Calculated properties

crystal, symmetry, method, result
Co5Ga4Tc, #123, r2SCAN meta-GGA, unit cell volume (10 atoms) 119.9 Å³
RuSe2, Pa-3, PET-MAD-S 1.6 (machine-learned potential), unit cell volume (Z = 4) 215.8 Å³; volume per atom 17.98 Å³
SiGe, R-3m, GGA-PBE, unit cell volume (hexagonal axes) 263.2 Å³; number of formula units Z 6
CaLa3Al6Th2O18, P321, r2SCAN+U, unit cell volume 322.5 Å³; number of formula units Z 1
Cs4F10Mn3, #139, r2SCAN+U, cell volume V (34 atoms) 602.1 Å³; volume per atom 17.71 Å³
In2SnTe, #115, r2SCAN meta-GGA, volume of the unit cell (Z = 1) 146.3 Å³
AlIn2P2Sb, #156, PET-OMAD-S (machine-learned potential), cell volume 157.6 Å³; number of atoms in the cell 6
ordered ZrS0.5Te1.5, #6, rev-vdW-DF2, unit cell volume (6 atoms) 170.9 Å³
ordered Ga0.2Al0.8P0.4As0.6, #44, r2SCAN meta-GGA, cell volume V 436.9 Å³; number of atoms in the cell 20
B4Ta2V, #71, r2SCAN meta-GGA, unit-cell volume (14 atoms) 137.3 Å³; volume per atom 9.810 Å³
MgCdSn8Se10, P3m1, GGA-PBEsol, unit-cell volume 627.7 Å³; number of formula units Z 1
rock-salt scandium antimonide, #225, AM05, conventional cell volume (Z = 4) 195.4 Å³
HgLi2Sn, #216, PW91, unit-cell volume 321.1 Å³; number of atoms in the cell 16
ClCuSeTe, #14, HSE06+D3, volume of the conventional unit cell 410.8 Å³; number of formula units Z 4
Y8O3N, C222, r2SCAN meta-GGA, unit cell volume (24 atoms) 487.6 Å³
Ca6SO2Br6, P-31m, HSE06+D3(BJ), unit-cell volume (Z = 1) 357.6 Å³; volume per atom 23.84 Å³
RbNbS2, P-6m2, MACE-MPA-0+D3(BJ) (machine-learned potential), unit cell volume 83.81 Å³; number of formula units Z 1
Ag3W, #47, SG4, cell volume 65.10 Å³; number of atoms in the cell 4; volume per atom 16.27 Å³
Cd3GaSr2, #8, r2SCAN meta-GGA, unit cell volume 331.2 Å³; number of atoms in the cell 12
Sc4P3S, Cmmm, r2SCAN meta-GGA, unit cell volume (16 atoms) 296.3 Å³
Co4Si, #87, HSE06 hybrid DFT, unit-cell volume 114.5 Å³; number of formula units Z 2; volume per atom 11.45 Å³
PbBi2O4, C2/m, r2SCAN+rVV10, volume of the conventional unit cell 757.3 Å³; number of formula units Z 6; volume per atom 18.03 Å³
RuSn3Sr, #107, AM05, cell volume V 252.5 Å³; number of atoms in the cell 10
ZnS, P63mc, PET-MAD-S 1.6 (machine-learned potential), conventional cell volume (32 atoms) 626.7 Å³
tetragonal tungsten trioxide, #130, GGA-PBEsol, unit-cell volume 217.0 Å³; number of formula units Z 4; volume per atom 13.56 Å³
ScAgCuSi, F-43m, LAK, unit-cell volume (Z = 4) 259.9 Å³
calcium zirconate (CaZrO3), #161, r2SCAN meta-GGA, unit cell volume (hexagonal axes) 397.4 Å³; number of atoms in the cell 30; volume per atom 13.25 Å³
nickel trialuminide (NiAl3), #47, EAM (force field), unit cell volume (Z = 1) 55.48 Å³; volume per atom 13.87 Å³
Rb3Sc2Se6Tb, #12, r2SCAN+rVV10, unit cell volume (24 atoms) 676.3 Å³; volume per atom 28.18 Å³
Li3Mn2N6YZr2, #8, r2SCAN meta-GGA, unit cell volume (28 atoms) 319.8 Å³; volume per atom 11.42 Å³
Ca2IrZn6, #164, GGA-PBEsol, volume of the conventional unit cell 156.4 Å³; number of atoms in the cell 9; volume per atom 17.38 Å³
Cd2HgSTe2, #44, HISS, unit cell volume (Z = 2) 375.7 Å³